Mg15Y in P-6m2, hexagonal by r2SCAN => conventional cell volume 375.4 Å³, number of formula units Z 1
Rh2Ca2NaH9 in P-3m1, trigonal by PBEsol => cell volume (14 atoms) 135.0 Å³